DFT results

r²SCAN+rVV10 gives LaIrSi-type BaPtAs a CIE L* of 70, a CIE 1976 a* coordinate of 0.00, a CIELAB b* (+ yellow, − blue) of 1 and a C* (CIELAB color) of 1. r²SCAN predicts that Ta6VW (space group Cmmm, #65) has a plasma frequency of 4.26 eV, an rms Fermi velocity ⟨v_F²⟩^(1/2) of 3.50 ×10⁵ m/s, a ρ_0 × λ of 10.6 ×10⁻¹⁶ Ω m², a smallest principal plasma frequency of 4.01 eV, a ħω_p (max) of 4.45 eV and a ρ × λ (best axis) of 9.88 ×10⁻¹⁶ Ω m². r²SCAN gives the (10-10) surface of GdInO3 (space group P63cm) (ending in O over GdInO, O and GdInO3, from the bulk band edges) an E_vac − E_CBM of 3.01 eV. r²SCAN predicts that Ti5Ir4Ga (space group P4/mmm, #123) has an interband imaginary permittivity ε″ at 3 eV of 19 and an interband imaginary permittivity ε″ at 5 eV of 13. r²SCAN gives Li4Cu3Ge2C6 (space group P321, #150) (spin-orbit: if heavy) an electrical resistivity of a square nanowire 8 nm wide at 300 K (r2SCAN, with any SOC correction) of 23.9 μΩ-cm. r²SCAN gives Ni3GaAl2 (space group P4/mmm, #123) a formation energy from the elements of -0.57 eV atom⁻¹. r²SCAN predicts that LaYMo2Si2C (space group Cm, #8) has a n(La 5d) per atom summed over filled states of 2.2, a n(La 4f) per atom summed over filled states of 0.2, an occupied La 4f band centre relative to E_F of -1.94 eV, a n(Y 4d) per atom summed over filled states of 1.9, a n(Mo 4d) per atom summed over filled states of 5.2 and an occupied Mo 4d band centre relative to E_F of -2.48 eV. r²SCAN gives Sc7Pd2Se2 (space group Imm2, #44) a real part of the relative permittivity at 633 nm of -1.6 and an Im(ε) at 633 nm of 12.